When CoHfNiSi2 in I-4m2 is calculated with PBEsol, the volume of the conventional unit cell (10 atoms) is 130.8 Å³.
We ran HSE06 on Ag9Cu in P4/mmm and found that its unit-cell volume is 171.9 Å³, its number of atoms in the cell is 10 and its volume per atom is 17.19 Å³.
We ran r2SCAN+rVV10 on Br2SeSn2 in Pmn21 and found that its unit-cell volume (10 atoms) is 310.3 Å³.
When HgTe in P3221 is calculated with rev-vdW-DF2, the unit cell volume is 192.1 Å³ and the number of formula units Z is 3.
When tetragonal C2La is calculated with LDA, the unit cell volume is 97.35 Å³ and the number of formula units Z is 2.
We ran PBEsol on CrV8 in I4/mmm and found that its unit-cell volume (18 atoms) is 229.0 Å³.
We ran r2SCAN on monoclinic GaS2Tl and found that its unit cell volume is 1615 Å³, its number of formula units Z is 16 and its volume per atom is 25.24 Å³.
We ran SevenNet-l3i5 (machine-learned potential) on GaO4Rh in I41md and found that its volume of the unit cell is 254.7 Å³ and its number of formula units Z is 4.
We ran PBEsol on AlGa2PAs2 in I-4m2 and found that its conventional cell volume (Z = 2) is 262.1 Å³.
We ran r2SCAN on S3V2 in P21/m and found that its unit cell volume (10 atoms) is 172.4 Å³.
When AlGa6N3P4 in R3m is calculated with r2SCAN, the unit cell volume (hexagonal axes) is 682.7 Å³ and the number of atoms in the cell is 42.
We ran r2SCAN+rVV10 on SbI3Br2Cl6 in P-1 and found that its conventional cell volume (12 atoms) is 392.8 Å³ and its volume per atom is 32.73 Å³.
We ran r2SCAN on Fe2Li5N4 in I222 and found that its conventional cell volume is 210.5 Å³ and its number of atoms in the cell is 22.
We ran r2SCAN+D4 on Bi2GeTe4 in R-3m and found that its conventional cell volume (hexagonal axes, 21 atoms) is 688.6 Å³.
When CeCoSi3 in Fmm2 is calculated with SOGGA11, the conventional cell volume is 330.0 Å³, the number of atoms in the cell is 20 and the volume per atom is 16.50 Å³.
We ran PBE on Hf2TaY in Pmm2 and found that its cell volume is 92.31 Å³, its number of atoms in the cell is 4 and its volume per atom is 23.08 Å³.
We ran r2SCAN on Cr2MoN4Nb in P3m1 and found that its volume of the conventional unit cell is 73.80 Å³ and its number of formula units Z is 1.
We ran r2SCAN on CaF2Se4Sn2 in Aea2 and found that its unit cell volume is 819.4 Å³ and its number of formula units Z is 4.
When Hf2Ir3Ru3 in Pmmm is calculated with r2SCAN, the cell volume V (8 atoms) is 121.8 Å³ and the volume per atom is 15.22 Å³.
We ran rev-vdW-DF2 on 1T-NbS2 and found that its volume of the conventional unit cell (Z = 1) is 57.64 Å³ and its volume per atom is 19.21 Å³.
We ran r2SCAN+U on MnTcO3 in C2/c and found that its cell volume V (Z = 16) is 919.2 Å³.
When In3La in R-3m is calculated with PBE, the conventional cell volume (hexagonal axes) is 331.0 Å³, the number of atoms in the cell is 12 and the volume per atom is 27.59 Å³.
We ran r2SCAN+rVV10 on LiCaAs in P63/mmc and found that its volume of the conventional unit cell (Z = 2) is 122.6 Å³.
When CHf2In MAX phase in P63/mmc is calculated with MS2, the unit cell volume is 138.0 Å³ and the number of atoms in the cell is 8.